| compound | symmetry | method | unit cell volume [Å³] | number of atoms in the cell |
|---|---|---|---|---|
| Br3ClH8Li4O4 | Pm, no. 6 | MACE-MPA-0 (machine-learned potential) | 263.9 | 20 |